At the r2SCAN level, Zr4HfSb4 in Cmcm, orthorhombic shows a volume of the unit cell of 796.0 Å³, a number of formula units Z of 4 and a volume per atom of 22.11 Å³.
According to PBEsol, Lu2AsTe in P-3m1, trigonal has a volume of the conventional unit cell (Z = 4) of 390.4 Å³ and a volume per atom of 24.40 Å³.
According to r2SCAN, Sb2N2S3F12 in C2, monoclinic has a volume of the conventional unit cell (38 atoms) of 598.1 Å³.
At the r2SCAN level, Mn2Pu in Fd-3m, cubic shows a volume of the unit cell of 314.7 Å³ and a number of formula units Z of 8.
According to r2SCAN+rVV10, GaZnCu2Te4 in I-42m, tetragonal has a unit cell volume of 424.5 Å³ and a number of atoms in the cell of 16.
According to LDA, TiNiSi4 in C2/m has a cell volume of 170.3 Å³, a number of formula units Z of 2 and a volume per atom of 14.19 Å³.
At the r2SCAN+rVV10 level, SbSiTe3 in R-3 shows a volume of the conventional unit cell (hexagonal axes, Z = 6) of 972.9 Å³.
At the LAK level, cubic bismuth tin oxide shows a unit cell volume of 1225 Å³ and a number of atoms in the cell of 88.
At the r2SCAN level, Al3Ga8Ca3 in Immm, orthorhombic shows a unit cell volume (28 atoms) of 541.0 Å³ and a volume per atom of 19.32 Å³.
According to r2SCAN+rVV10, H7ONGe2Cl6 in R3, rhombohedral has a cell volume V (hexagonal axes, 51 atoms) of 853.2 Å³.
At the r2SCAN+rVV10 level, BrF2 in P1, triclinic shows a cell volume V (6 atoms) of 105.5 Å³ and a volume per atom of 17.58 Å³.
At the HSE06 level, BaKSb in P63/mmc, hexagonal shows a unit cell volume (6 atoms) of 236.9 Å³.